DFT (PBE) gives the calcium palladium cobalt arsenide CaPdCoAs₂ (space group #119) a cell volume (10 atoms) of 180.8 Å³.

DFT (PBEsol) gives caesium hexachloroosmate (space group Fm$\bar{3}$m) a cell volume (Z = 4) of 1042 Å³.